DFT results

When AgOsO3 (space group F-43m, No. 216) is calculated with r²SCAN, the energy change from FM to the most stable non-FM ordering is -114 meV per magnetic atom.